Simulation summary

## MnTi₂O₄ spinel
r²SCAN results
ρ: 4.56 g/cc
energy relative to competing phases: 39 meV/atom
atomisation energy per atom: 6.24 eV atom⁻¹
electronic density of states at the Fermi level N(E_F): 0.44 per eV per atom
experiment: density = 4.37 g/cm³ (spinel, pycnometry)

## Au1 O4 Re1 in P3₁21
HSE results
calculated bandgap energy: 3.61 eV